GGA-PBE run on L12 Pt3Mn (Pm-3m) finished: net magnetic moment per f.u. = 4.38 Bohr magnetons
GGA-PBE run on β-MoB2 (R-3m) finished: net magnetic moment per f.u. = 0.00 Bohr magnetons
vdW-DF3-opt2 run on MnGeP2 (I-42d) (remark: in its own antiferromagnetic order) finished: net magnetic moment per f.u. = 0.00 Bohr magnetons
HSE run on LaPTe (P2_1/m, No. 11) finished: net magnetic moment per f.u. = 0.00 Bohr magnetons